Calculated properties

LaAg2In2 (I4/mmm); r2SCAN; mean Bader charge (La) 1.55 e; mean Bader charge (Ag) -0.57 e; mean Bader charge (In) -0.20 e
antiperovskite potassium auride oxide; r2SCAN+rVV10; mean Bader charge (K) 0.77 e; mean Bader charge (Au) -0.84 e; mean Bader charge (O) -1.48 e
YSc2Fe9 (R-3m); r2SCAN; mean Bader charge (Y) 1.63 e; mean Bader charge (Sc) 1.44 e; mean Bader charge (Fe) -0.50 e
Ca6ZnGa3 (P2_1/m); r2SCAN; mean Bader charge (Ca) 1.23 e; mean Bader charge (Zn) -2.00 e; mean Bader charge (Ga) -1.79 e
MgNiRuP2 (I-4m2); r2SCAN; mean Bader charge (Mg) 1.66 e; mean Bader charge (Ni) -0.01 e; mean Bader charge (Ru) -0.43 e; mean Bader charge (P) -0.61 e
La2CuGa3Al4 (P-4m2); r2SCAN; mean Bader charge (La) 1.40 e; mean Bader charge (Cu) -1.25 e; mean Bader charge (Ga) -1.88 e; mean Bader charge (Al) 1.03 e
C9H11Cl2NO2 (C2/m); r2SCAN+rVV10; mean Bader charge (C) 0.36 e; mean Bader charge (H) 0.09 e; mean Bader charge (O) -1.18 e; mean Bader charge (N) -1.32 e; mean Bader charge (Cl) -0.27 e
SrYSi2 (Amm2); r2SCAN; mean Bader charge (Sr) 1.24 e; mean Bader charge (Y) 1.49 e; mean Bader charge (Si) -1.37 e